First-principles data

AsBaCdI [P-3m1, No. 164], carriers: electrons; PBEsol, with HSE06's band energies; HSE06 electron DOS effective mass: 0.43 mₑ